{"formula": "Zn₄CuY₅", "sg": "#123", "xc": "r2SCAN", "energy above the hull (EAH) [meV/atom]": 6, "energy of cohesion [eV/atom]": 3.39, "electronic density of states at the Fermi level N(EF) [per eV per atom]": 0.87, "band-structure Sommerfeld coefficient γ_band [mJ/(mol K²)]": 20.5, "theoretical density [g/cm3]": 5.74}
{"formula": "Pd₂Y₂Ge₃", "sg": "#63", "xc": "r2SCAN", "energy above the hull (EAH) [meV/atom]": 4, "energy of cohesion [eV/atom]": 4.92, "electronic density of states at the Fermi level N(EF) [per eV per atom]": 0.44, "band-structure Sommerfeld coefficient γ_band [mJ/(mol K²)]": 7.28, "theoretical density [g/cm3]": 7.55}
{"formula": "Sr4Zn3Si5", "sg": "P-6m2", "xc": "r2SCAN", "energy above the hull (EAH) [meV/atom]": 39, "energy of cohesion [eV/atom]": 3.39, "electronic density of states at the Fermi level N(EF) [per eV per atom]": 0.30, "band-structure Sommerfeld coefficient γ_band [mJ/(mol K²)]": 8.4, "theoretical density [g/cm3]": 4.02}
{"formula": "BiSn₂Pt₃", "sg": "#63", "xc": "r2SCAN", "energy above the hull (EAH) [meV/atom]": 18, "energy of cohesion [eV/atom]": 4.79, "electronic density of states at the Fermi level N(EF) [per eV per atom]": 0.39, "band-structure Sommerfeld coefficient γ_band [mJ/(mol K²)]": 5.46, "theoretical density [g/cm3]": 13.48, "formation enthalpy with spin-orbit coupling [eV/atom]": -0.415}
{"formula": "hafnium digermanide (HfGe2)", "sg": "#70", "xc": "r2SCAN", "energy above the hull (EAH) [meV/atom]": 48, "energy of cohesion [eV/atom]": 5.14, "electronic density of states at the Fermi level N(EF) [per eV per atom]": 0.32, "band-structure Sommerfeld coefficient γ_band [mJ/(mol K²)]": 2.22, "theoretical density [g/cm3]": 10.19, "formation enthalpy with spin-orbit coupling [eV/atom]": -0.431}
{"formula": "NaMnSn2Cl8", "sg": "P2/m", "xc": "r2SCAN+U+rVV10", "energy above the hull (EAH) [meV/atom]": 104, "electronic density of states at the Fermi level N(EF) [per eV per atom]": 0.28, "band-structure Sommerfeld coefficient γ_band [mJ/(mol K²)]": 7.9, "theoretical density [g/cm3]": 3.18, "formation enthalpy with spin-orbit coupling [eV/atom]": -1.324}
{"formula": "GaCuTi", "sg": "#194", "xc": "r2SCAN", "energy above the hull (EAH) [meV/atom]": 0.0, "energy of cohesion [eV/atom]": 4.19, "electronic density of states at the Fermi level N(EF) [per eV per atom]": 0.61, "band-structure Sommerfeld coefficient γ_band [mJ/(mol K²)]": 4.29, "theoretical density [g/cm3]": 6.98}
{"formula": "Zn₂Rh₄TiMg", "sg": "#123", "xc": "r2SCAN", "energy above the hull (EAH) [meV/atom]": 0.0, "energy of cohesion [eV/atom]": 4.57, "electronic density of states at the Fermi level N(EF) [per eV per atom]": 0.36, "band-structure Sommerfeld coefficient γ_band [mJ/(mol K²)]": 6.72, "theoretical density [g/cm3]": 9.21}
{"formula": "La4Co2Cd3", "sg": "P2/m", "xc": "r2SCAN", "energy above the hull (EAH) [meV/atom]": 39, "energy of cohesion [eV/atom]": 3.38, "electronic density of states at the Fermi level N(EF) [per eV per atom]": 0.74, "band-structure Sommerfeld coefficient γ_band [mJ/(mol K²)]": 15.57, "theoretical density [g/cm3]": 7.12}
{"formula": "La6AlSi2", "sg": "Immm", "xc": "r2SCAN", "energy above the hull (EAH) [meV/atom]": 20, "energy of cohesion [eV/atom]": 4.55, "electronic density of states at the Fermi level N(EF) [per eV per atom]": 0.80, "band-structure Sommerfeld coefficient γ_band [mJ/(mol K²)]": 16.92, "theoretical density [g/cm3]": 5.50}
{"formula": "IrRh₆Cr₂", "sg": "#12", "xc": "r2SCAN", "energy above the hull (EAH) [meV/atom]": 46, "energy of cohesion [eV/atom]": 5.30, "electronic density of states at the Fermi level N(EF) [per eV per atom]": 0.92, "band-structure Sommerfeld coefficient γ_band [mJ/(mol K²)]": 19.53, "theoretical density [g/cm3]": 12.31, "formation enthalpy with spin-orbit coupling [eV/atom]": -0.106}
{"formula": "Mn₆C₂N", "sg": "#162", "xc": "r2SCAN", "energy above the hull (EAH) [meV/atom]": 69, "energy of cohesion [eV/atom]": 4.53, "electronic density of states at the Fermi level N(EF) [per eV per atom]": 0.53, "band-structure Sommerfeld coefficient γ_band [mJ/(mol K²)]": 11.16, "theoretical density [g/cm3]": 6.64}
{"formula": "Ba2Mg4In3Sn", "sg": "P-4m2", "xc": "r2SCAN", "energy above the hull (EAH) [meV/atom]": 65, "energy of cohesion [eV/atom]": 2.54, "electronic density of states at the Fermi level N(EF) [per eV per atom]": 0.53, "band-structure Sommerfeld coefficient γ_band [mJ/(mol K²)]": 12.4, "theoretical density [g/cm3]": 4.66, "formation enthalpy with spin-orbit coupling [eV/atom]": -0.407}
{"formula": "ZnNiBa", "sg": "#62", "xc": "r2SCAN", "energy above the hull (EAH) [meV/atom]": 102, "electronic density of states at the Fermi level N(EF) [per eV per atom]": 0.39, "band-structure Sommerfeld coefficient γ_band [mJ/(mol K²)]": 2.76, "theoretical density [g/cm3]": 5.43}
{"formula": "Co₁₉Pr₅B₆", "sg": "#191", "xc": "r2SCAN", "energy above the hull (EAH) [meV/atom]": 90, "electronic density of states at the Fermi level N(EF) [per eV per atom]": 0.54, "band-structure Sommerfeld coefficient γ_band [mJ/(mol K²)]": 37.8, "theoretical density [g/cm3]": 8.30, "total magnetic moment without the 4f contribution [μB per formula unit]": 18.81}
{"formula": "Pd₁₂Y₄P", "sg": "#229", "xc": "r2SCAN", "energy above the hull (EAH) [meV/atom]": 0.0, "energy of cohesion [eV/atom]": 4.99, "electronic density of states at the Fermi level N(EF) [per eV per atom]": 0.20, "band-structure Sommerfeld coefficient γ_band [mJ/(mol K²)]": 8.0, "theoretical density [g/cm3]": 9.47}
{"formula": "Ni₂S", "sg": "#36", "xc": "r2SCAN", "energy above the hull (EAH) [meV/atom]": 71, "energy of cohesion [eV/atom]": 4.38, "electronic density of states at the Fermi level N(EF) [per eV per atom]": 0.56, "band-structure Sommerfeld coefficient γ_band [mJ/(mol K²)]": 3.93, "theoretical density [g/cm3]": 6.40}
{"formula": "AlLa₄Si", "sg": "#160", "xc": "r2SCAN", "energy above the hull (EAH) [meV/atom]": 83, "energy of cohesion [eV/atom]": 4.38, "electronic density of states at the Fermi level N(EF) [per eV per atom]": 0.86, "band-structure Sommerfeld coefficient γ_band [mJ/(mol K²)]": 12.18, "theoretical density [g/cm3]": 5.43}
{"formula": "RuW₂Ta₈", "sg": "#12", "xc": "r2SCAN", "energy above the hull (EAH) [meV/atom]": 2, "energy of cohesion [eV/atom]": 7.97, "electronic density of states at the Fermi level N(EF) [per eV per atom]": 0.76, "band-structure Sommerfeld coefficient γ_band [mJ/(mol K²)]": 19.8, "theoretical density [g/cm3]": 16.92, "formation enthalpy with spin-orbit coupling [eV/atom]": -0.166}
{"formula": "Ga₄YCa₂", "sg": "#71", "xc": "r2SCAN", "energy above the hull (EAH) [meV/atom]": 0.0, "energy of cohesion [eV/atom]": 3.44, "electronic density of states at the Fermi level N(EF) [per eV per atom]": 0.41, "band-structure Sommerfeld coefficient γ_band [mJ/(mol K²)]": 6.72, "theoretical density [g/cm3]": 4.47}
{"formula": "Cm₂Cu₂I", "sg": "#187", "xc": "r2SCAN+rVV10", "energy above the hull (EAH) [meV/atom]": 0.0, "energy of cohesion [eV/atom]": 4.17, "electronic density of states at the Fermi level N(EF) [per eV per atom]": 0.44, "band-structure Sommerfeld coefficient γ_band [×10⁻⁴ k_B/K per atom]": 1.25, "theoretical density [g/cm3]": 9.98, "total magnetic moment [μB per formula unit]": 0.00}
{"formula": "Ag₅Mg₇Ba", "sg": "#44", "xc": "r2SCAN", "energy above the hull (EAH) [meV/atom]": 57, "energy of cohesion [eV/atom]": 2.32, "electronic density of states at the Fermi level N(EF) [per eV per atom]": 0.45, "band-structure Sommerfeld coefficient γ_band [mJ/(mol K²)]": 13.9, "theoretical density [g/cm3]": 4.99}
{"formula": "anticotunnite magnesium silicide (Mg2Si)", "xc": "r2SCAN", "energy above the hull (EAH) [meV/atom]": 89, "energy of cohesion [eV/atom]": 2.81, "electronic density of states at the Fermi level N(EF) [per eV per atom]": 0.12, "band-structure Sommerfeld coefficient γ_band [mJ/(mol K²)]": 0.87, "theoretical density [g/cm3]": 2.17, "expt.": "Mg2Si (Fm-3m): density = 1.94 g/cm³ (300 K)"}
{"formula": "GaFeSc", "sg": "#74", "xc": "r2SCAN", "energy above the hull (EAH) [meV/atom]": 35, "energy of cohesion [eV/atom]": 4.26, "electronic density of states at the Fermi level N(EF) [per eV per atom]": 0.61, "band-structure Sommerfeld coefficient γ_band [mJ/(mol K²)]": 4.35, "theoretical density [g/cm3]": 5.98}
{"formula": "ZnFe₂Cr", "sg": "#65", "xc": "r2SCAN", "energy above the hull (EAH) [meV/atom]": 207, "energy of cohesion [eV/atom]": 3.41, "electronic density of states at the Fermi level N(EF) [per eV per atom]": 0.62, "band-structure Sommerfeld coefficient γ_band [mJ/(mol K²)]": 5.80, "theoretical density [g/cm3]": 7.94}
{"formula": "CrZrAs₂", "sg": "#164", "xc": "r2SCAN", "energy above the hull (EAH) [meV/atom]": 15, "energy of cohesion [eV/atom]": 4.58, "electronic density of states at the Fermi level N(EF) [per eV per atom]": 0.38, "band-structure Sommerfeld coefficient γ_band [mJ/(mol K²)]": 3.56, "theoretical density [g/cm3]": 6.48}
{"formula": "Pt₃La₂Si", "sg": "#25", "xc": "r2SCAN", "energy above the hull (EAH) [meV/atom]": 39, "energy of cohesion [eV/atom]": 6.14, "electronic density of states at the Fermi level N(EF) [per eV per atom]": 0.53, "band-structure Sommerfeld coefficient γ_band [mJ/(mol K²)]": 7.56, "theoretical density [g/cm3]": 11.01, "formation enthalpy with spin-orbit coupling [eV/atom]": -1.179}
{"formula": "V₅B₂As", "sg": "#140", "xc": "r2SCAN", "energy above the hull (EAH) [meV/atom]": 0.0, "energy of cohesion [eV/atom]": 5.60, "electronic density of states at the Fermi level N(EF) [per eV per atom]": 0.33, "band-structure Sommerfeld coefficient γ_band [mJ/(mol K²)]": 6.16, "theoretical density [g/cm3]": 6.51}
{"formula": "SnCrRu₂", "sg": "#225", "xc": "r2SCAN", "energy above the hull (EAH) [meV/atom]": 0.0, "energy of cohesion [eV/atom]": 4.98, "electronic density of states at the Fermi level N(EF) [per eV per atom]": 0.04, "band-structure Sommerfeld coefficient γ_band [mJ/(mol K²)]": 0.36, "theoretical density [g/cm3]": 10.44, "formation enthalpy with spin-orbit coupling [eV/atom]": -0.141}
{"formula": "Cu₂CsF₄", "sg": "#88", "xc": "r2SCAN", "energy above the hull (EAH) [meV/atom]": 92, "energy of cohesion [eV/atom]": 3.70, "electronic density of states at the Fermi level N(EF) [per eV per atom]": 0.39, "band-structure Sommerfeld coefficient γ_band [mJ/(mol K²)]": 6.51, "theoretical density [g/cm3]": 4.66}
{"formula": "Ba3SrAl8", "sg": "R3m", "xc": "r2SCAN", "energy above the hull (EAH) [meV/atom]": 55, "energy of cohesion [eV/atom]": 3.30, "electronic density of states at the Fermi level N(EF) [per eV per atom]": 0.49, "band-structure Sommerfeld coefficient γ_band [mJ/(mol K²)]": 13.9, "theoretical density [g/cm3]": 3.94}
{"formula": "CsCl-type RhGd", "xc": "r2SCAN", "energy above the hull (EAH) [meV/atom]": 0.0, "energy of cohesion [eV/atom]": 5.51, "electronic density of states at the Fermi level N(EF) [per eV per atom]": 0.41, "band-structure Sommerfeld coefficient γ_band [mJ/(mol K²)]": 1.92, "theoretical density [g/cm3]": 10.55}